DFT results

AgHg2AlSe4 (space group I-42m), (100) surface, 6.0 Å film / HSE / surface formation energy: 0.28 J/m²
Fe6HfSc (space group P-6m2), (0001) face / r²SCAN / surface formation energy: 2.15 J/m²